| Compound | Symmetry | Method | Rb-site V$_{zz}$ [×10²¹ V/m²] | η$_{Q}$(Rb) | Absolute value of the nuclear quadrupole coupling constant of rubidium [MHz] | Maximum rubidium nuclear quadrupole resonance (NQR) frequency [MHz] |
|---|---|---|---|---|---|---|
| RbHg3Cl7 | C2/m | r²SCAN+rVV10 | -6.19 | 0.06 | 20.0 | 9.99 |